Ge3Te4 (space group #166) by r2SCAN+D4 => energy barrier for interlayer sliding 1.39 meV Å⁻², sliding energy barrier (higher value if there are two interlayer gaps) 1.39 meV Å⁻²
Nb2AgSe4 (space group #156) by r2SCAN+rVV10 => energy barrier for interlayer sliding 2.78 meV Å⁻², sliding energy barrier (higher value if there are two interlayer gaps) 2.78 meV Å⁻²